When RbSr2O6At (R-3, rhombohedral) is calculated with DFT-PBEsol, the cell volume V (hexagonal axes, 30 atoms) is 526.1 Å³.
We ran HSE06+D3 on BiVO2(SeO3)2 (P21/c, monoclinic) and found that its cell volume is 1286 Å³ and its number of atoms in the cell is 96.